Calculated properties

With r²SCAN+rVV10 with HSE06 band edges, we obtain for Cmc21 SrBi2Ta2O9(100) on Cmcm Sr3Sn2O7(100) a valence band lineup (film measured from the substrate) of 0.180 eV and a conduction band lineup (film measured from the substrate) of -0.215 eV.

Calculations on La3Ni2Sn3 (Cmcm) with r2SCAN yield a shear modulus G of 33.3 GPa, a Young modulus of 86.2 GPa, a Poisson's coefficient ν of 0.29, a crystallographic density Dx of 7.34 g cm⁻³, a hydrostatic bulk modulus of 69.1 GPa and a universal anisotropy of 0.35.

With r2SCAN, we obtain for Ca3Au8Sb3 (C2/m) a Fermi-level density of states of 0.28 per eV per atom.

Calculations on Zn3BeSe4 (P-43m) with r²SCAN+rVV10 yield an incompressibility of 71 GPa.

Calculations on Sr3Pt2Sb3 (Cmcm) with r²SCAN+rVV10 yield an absorption cross section per unit volume of a small sphere in water from 400 to 700 nm of 15 μm²/μm³ and an absorption cross section per unit volume of a small sphere in water from 700 to 1350 nm of 6.6 μm²/μm³.

With r²SCAN + spin-orbit coupling, we obtain for Sr2Sb (I4/mmm) (remark: The undoped crystal's own electrons and holes change the coefficient by 10 μV/K or more up to 10²⁰ per cm³ at 300 K, up to 10²¹ at 600 K and up to 10²¹ at 900 K, and the second set's often at heavier doping and lower temperature too. Those values, of which some even have their sign reversed, hang on the overlap, and on giving electrons and holes the same relaxation time. r2SCAN can close a real gap) an undoped Seebeck coefficient at 300 K of 3 μV K⁻¹, an undoped Seebeck coefficient at 600 K of -1 μV K⁻¹ and an undoped Seebeck coefficient at 900 K of -12 μV K⁻¹.

With r²SCAN + spin-orbit coupling, we obtain for mobile holes (h⁺) in Al(OH)2Cl·2H2O (C2/c) (remark: The holes are so heavy that they may hop rather than move in bands, which the calculation assumes) a Seebeck coefficient at 900 K and a carrier concentration of 1e+18 cm⁻³ of 852 μV K⁻¹, a Seebeck coefficient at 900 K and a carrier concentration of 1e+19 cm⁻³ of 654 μV K⁻¹, a Seebeck coefficient at 900 K and a carrier concentration of 1e+20 cm⁻³ of 455 μV K⁻¹ and a Seebeck coefficient at 900 K and a carrier concentration of 1e+21 cm⁻³ of 255 μV K⁻¹.

With r2SCAN, we obtain for Nb6Cr5Al (Immm) a cell volume per atom of 15.1 A^3/atom.

Calculations on PbBeF4 (I41/amd) with r²SCAN + spin-orbit coupling yield a SOC-induced valence-band spin splitting of 0.00 meV, a valence-band spin-splitting coefficient α of 0.00 eV Å, a conduction band spin-splitting energy of 0.00 meV and a conduction band spin splitting parameter αc of 0.00 eV Å.

With r²SCAN+rVV10, we obtain for Tl2US2Br4 (C2/m) a nearest-neighbour bond length d(U–S) of 2.36 Å, a nearest-neighbour bond length d(U–Br) of 2.74 Å and a nearest-neighbour bond length d(Tl–S) of 3.13 Å.

With HSE06, we obtain for Y2NiSi2 (C2/m) a maximum absolute site-projected moment within Y spheres of 0.16 μB.

Calculations on Hf6RuRh5 (Cmmm) with r2SCAN yield a nearest-neighbour bond length d(Hf–Rh) of 2.79 Å and a nearest-neighbour bond length d(Hf–Ru) of 2.81 Å.

Calculations on MgZn2Te3 (Cc) with r²SCAN+rVV10, quasi-harmonic to first order yield a r²SCAN mean coefficient of linear thermal expansion (CLTE) between 300 and 1000 K of 7.4 10⁻⁶/K, a thermal pressure coefficient αK_T at 300 K calculated with r²SCAN of 0.97 MPa/K, an average Grüneisen parameter at 300 K (r2SCAN) of 0.73 and an αV/3 at 300 K (r2SCAN) of 7.0 10⁻⁶/K.

Calculations on TiSi15C16 (P3m1) with HSE06 yield a magnetic moment of 0.00 μB/atom.

With r²SCAN+rVV10 with HSE06 band edges, we obtain for fluorine replacing tellurium in GeSb2Te4 (R3m) (Wyckoff position 3a at (0, 0, 0.44), chemical potentials most favourable to the defect) (remark: further charges may be stable) a defect formation energy at the valence band maximum (q = +1) of 1.37 eV and a defect formation energy at the valence band maximum (q = -1) of 1.49 eV.

With PBEsol, we obtain for Mg8SeSTe6 (Pm) (+1% uniaxial strain along [010]) a calculated band gap of 2.34 eV.

With r2SCAN, we obtain for BeZnO2 (I-42d) (+1.5% biaxial strain in the (100) plane) a c lattice constant of 8.051 Å, a crystallographic density Dx of 4.834 g cm⁻³, a mean nearest-neighbour (NN) spacing of 1.746 Å, a minimum distance from Be to its nearest neighbors of 1.666 Å, a longest Be–X distance (X = first-shell neighbor) of 1.675 Å and a lattice strain perpendicular to the (100) planes of -1.602 %.

Calculations on MgCd3STe3 (P3m1) with HSE06 yield a formation energy of -0.74 eV/atom.

Calculations on KMg2MoF8 (C2/m) with r²SCAN+U yield a magnetic polarization J of 0.20 T.

With r2SCAN, we obtain for NbRhAs (Pnma) a mean Bader charge on niobium atoms of 1.20 e, a mean Bader charge on rhodium atoms of -0.57 e and a mean Bader charge on arsenic atoms of -0.64 e.

Calculations on GaTaO4 (C2/m) with r2SCAN yield an elastic modulus c44 of 58.8 GPa, an elastic modulus c55 of 52.6 GPa, an elastic modulus c66 of 47.8 GPa, an elastic modulus c15 of 9.5 GPa, an elastic modulus c25 of -9.8 GPa and an elastic modulus c35 of -6.8 GPa.

With r2SCAN, we obtain for HfZr9Sn2 (P4/mmm) a CIE 1976 lightness of 79, an a* coordinate in CIELAB color space of 0.00, a CIELAB b* (+ yellow, − blue) of 3 and a C* (CIELAB color) of 3.

Calculations on Dy2CuGa (P4/mmm) (-0.75% strain applied along the [001] axis) with PBEsol (remark: not the ground state) yield a N(E) within ~0.2 eV of EF of 4.789 states/eV per atom, an average electron speed at the Fermi level of 0.591 10⁵ m/s, an electron spin polarization in an energy window around EF of -84.87 %, a largest atomic spin magnetic moment of 4.679 μB, an E(ε) − E(0) of 0.197 meV per atom and a uniaxial stress σ (positive in tension) of -0.371 GPa.

With r²SCAN+U, we obtain for CoFeP2O7 (P1) a cell volume per atom of 11.0 A^3/atom.